When the (100) tetragonal CaCu₂Al₂ surface [P4/nmm] (4.1 Å thick) is calculated with DFT-HSE06, the computed band gap is 0.00 eV.
When monoclinic Cs₂Zn₂O₃ [C2/m] is calculated with r²SCAN shifted to the HSE06 gap, the refractive index at 589 nm (perpendicular to the ab plane) is 1.92, the refractive index at 589 nm (along a) is 1.94 and the refractive index at 589 nm (along b) is 1.98.
We ran DFT-r2SCAN on orthorhombic Cu₂IrS₄ [Imma] and found that its interband ε2 (3 eV) is 8.6 and its interband ε2 (5 eV) is 4.9.
When monoclinic Mn₄RhS₈ [C2/m] is calculated with DFT-r2SCAN, the elastic constant (C11) is 102 GPa, the elastic constant (C12) is 44.7 GPa, the elastic constant (C13) is 28.9 GPa, the elastic constant (C22) is 137 GPa, the elastic constant (C23) is 30.4 GPa and the elastic constant (C33) is 99.6 GPa.
We ran DFT-r2SCAN on the (310) tetragonal Ti₃Co₅B₂ surface [P4/mbm] (outermost layer a half-occupied layer of Co, subsurface 2 Co, 2 Co, CoB, Ti, Ti, Ti₂Co₂B₂, Ti, Ti, CoB, 2 Co, 2 Co, 2 Co and CoB) and found that its work function is 4.38 eV.
We ran r²SCAN+rVV10 on Rb2LiBiCl6 [Fm-3m] and found that its energy of formation is -1.88 eV/atom.
We ran WC on orthorhombic NbWRh₂Ni₄ [Cmmm] and found that its density of states within about 0.4 eV of the Fermi level is 0.937 states/eV per atom.
When monoclinic Pd₈Au₂In [C2/m] is calculated with DFT-r2SCAN, the nearest neighbours (Pd–Pd) is 2.77 Å, the nearest neighbours (Pd–In) is 2.78 Å and the nearest neighbours (Pd–Au) is 2.79 Å.
When orthorhombic CuGeO3 [Pmma] is calculated with revPBE (remark: it relaxed far from the starting structure), the energy of formation is -1.07 eV/atom.
When a neutral Mn-on-Rh antisite (next to 6 Ga and 2 Mn) in MnRh3Ga2 [P-3m1] (36-atom cell) is calculated with DFT-PBEsol, the density of states within about 0.4 eV of the Fermi level is 0.415 states/eV per atom, the spin polarisation near the Fermi level is 12.14 %, the net spin moment of the cell is 29.42 μB and the largest spin moment on one atom is 3.637 μB.
We ran r²SCAN with spin–orbit coupling on orthorhombic nickel monophosphide [Pbca] (remark: The undoped crystal's own electrons and holes change the coefficient by 10 μV/K or more up to 10²¹ per cm³ at 300 K, up to 10²¹ at 600 K and up to 10²¹ at 900 K, and the second set's often at heavier doping and lower temperature too. Those values, of which some even have their sign reversed, hang on the overlap, and on giving electrons and holes the same relaxation time. r2SCAN can close a real gap. HSE06 gives these bands no gap) and found that its undoped conductivity over relaxation time (a, 300 K) is 120 ×10¹⁸ per Ω m s, its undoped conductivity over relaxation time (a, 600 K) is 130 ×10¹⁸ per Ω m s, its undoped conductivity over relaxation time (a, 900 K) is 140 ×10¹⁸ per Ω m s, its undoped conductivity over relaxation time (b, 300 K) is 160 ×10¹⁸ per Ω m s, its undoped conductivity over relaxation time (b, 600 K) is 170 ×10¹⁸ per Ω m s and its undoped conductivity over relaxation time (b, 900 K) is 190 ×10¹⁸ per Ω m s.
We ran DFT-r2SCAN on hexagonal LaPt₃Al₂ [P6/mmm] and found that its states at the Fermi level per eV per atom of its element (La 5d) is 0.41, its states at the Fermi level per eV per atom of its element (La 4f) is 0.073, its states at the Fermi level per eV per atom of its element (Pt 5d) is 0.17 and its states at the Fermi level per eV per atom of its element (Al 3p) is 0.25.
We ran DFT-HSE06 on orthorhombic ZrSnO₄ [Cmmm] and found that its computed smallest direct gap is 3.884 eV.
When rhombohedral PtAg₃ [R-3m] is calculated with DFT-r2SCAN, the states at the Fermi level is 0.33 per eV per atom.
When a vanadium vacancy (Vac(V)) in beta-vanadium(V) oxide (2e Wyckoff site, (x, y, z) = (0.74, 0.25, 0.22)) is calculated with r²SCAN+rVV10 with HSE06 band edges, the transition level above valence band (0/-1) is 1.34 eV, the transition level below conduction band (0/-1) is 1.55 eV, the transition level above valence band (-1/-5) is 2.39 eV and the transition level below conduction band (-1/-5) is 0.50 eV.
When rhombohedral PTO [R-3] is calculated with r²SCAN+rVV10, the nearest neighbours (Ti–O) is 1.95 Å and the nearest neighbours (Pb–O) is 2.24 Å.
When interstitial Ge in Sr2GeO4 [Pna21] is calculated with r²SCAN with HSE06 band edges (remark: further charges may be stable), the zero phonon line (hole capture at charge 0) is 3.04 eV, the relaxation energy (hole capture at charge 0) is 1.35 eV, the mean phonon energy (hole capture at charge 0) is 47 meV, the lower bound on the Huang Rhys factor (hole capture at charge 0) is 28.9, the classical barrier to nonradiative capture (hole capture at charge 0) is 0.52 eV and the emission peak if radiative (hole capture at charge 0) is 1.68 eV.
When monoclinic MgBi₂ [C2/m] is calculated with r²SCAN+rVV10, the energy of formation is -0.06 eV/atom.
When trigonal Mg₂CdZn₃Se₆ [P3m1] is calculated with DFT-r2SCAN, the lowest optical phonon at the zone centre (negative if imaginary) is 25.13 cm⁻¹, the mean electronic relative permittivity is 5.562 and the long-wavelength refractive index (mean over directions) is 2.358.
We ran r²SCAN+rVV10 on hexagonal KPb₂(CO₃)₂F [P6₃/mmc] and found that its layer thickness between outermost nuclei is 4.60 Å, its layer strain when freed is -0.9 %, its layer spacing in the crystal is 6.88 Å and its shortest contact between layers is 2.91 Å.
When Ba2ZnTeSe5 [Cmc21] is calculated with DFT-HSE06, the computed band gap is 0.80 eV.
When monoclinic Zr₂TaSe₄Te₂ [C2/m] is calculated with HSE06+D3(BJ), the computed band gap is 0.00 eV.
We ran DFT-r2SCAN on rhombohedral rubidium hexafluororuthenate(V) [R-3m] and found that its Neel temperature is 5.7 K, its mean field temperature is 7.8 K, its Curie Weiss temperature is -7.8 K, its magnon bandwidth is 1.4 meV and its fastest magnon speed is 0.64 km/s.
When orthorhombic FrAuUSe₃ [Cmcm] is calculated with DFT-HSE06, the computed least direct gap is 2.11 eV.